First-principles data

Crystal  Space group  Method  Heat of formation [eV atom⁻¹]
triclinic CdCl4I2Tc  P-1  r2SCAN+rVV10  -0.86
rhombohedral B2MgN2Ti2  R-3m  GGA-PBE  -1.13
trigonal La2O9Zr3  P-3c1  r²SCAN  -3.69
RaTi2OTe2  P4/mmm  r²SCAN  -1.71
hexagonal Bi2CaIn2  P63/mmc  r2SCAN+rVV10  -0.42
orthorhombic CsMoNO2  Pbcm  r²SCAN  -1.67
tetragonal Li6RbTe  P4/mmm  GGA-PBEsol  -0.22
tetragonal AsNbSi  P4/nmm  r²SCAN  -0.65